Simulation summary

With r2SCAN, we obtain for PbPa2O7 (R-3m) a volume of 13.3 Å³/atom.
Calculations on OZr$_{2}$ (#164) with HISS yield a volume of 15.8 Å³/atom.
Calculations on Cl$_{12}$LuRb$_{4}$Sb (#123) with r²SCAN+rVV10 yield a volume of 28.4 Å³/atom.
Calculations on a configurationally random alloy of AgIn$_{0.35}$Ga$_{0.65}$Te$_{2}$ (#122) with r²SCAN+rVV10 yield a volume of 31.3 Å³/atom.
Calculations on As$_{5}$Ga$_{3}$In$_{3}$P (#146) with HSE06 yield a volume of 25.1 Å³/atom.
Calculations on Al$_{2}$C$_{2}$Ta (#71) (external pressure of 1.5 GPa) with r²SCAN+SOC yield a volume of 11.8 Å³/atom.
Calculations on AcCl$_{6}$KMn (#163) with r²SCAN+U+rVV10 yield a volume of 30.8 Å³/atom.
Calculations on V3Al (P4/mmm) with r²SCAN+rVV10 yield a volume of 13.7 Å³/atom.
With LC-ωPBE, we obtain for MgZnSn2As4 (I-4) (+2% biaxial strain in the (100) plane) a volume of 25.6 Å³/atom.
With r²SCAN+rVV10, we obtain for Bi$_{2}$Pu (#63) a volume of 29.6 Å³/atom.
With r2SCAN, we obtain for Li2CuBiS4 (Pc) a volume of 21.8 Å³/atom.
With r2SCAN, we obtain for Pt$_{2}$Sn$_{2}$TaY (#31) a volume of 21.9 Å³/atom.
Calculations on CaFeO$_{5}$Ta (#15) with r²SCAN+U yield a volume of 13.2 Å³/atom.
Calculations on Fe$_{2}$O$_{24}$P$_{6}$TeV$_{3}$ (#1) with r²SCAN+U yield a volume of 12.3 Å³/atom.
With r2SCAN, we obtain for Mg3La3Sc3Cd2In (Imm2) a volume of 26.7 Å³/atom.
Calculations on ScInS3 (R3m) with r²SCAN+rVV10 yield a volume of 23.3 Å³/atom.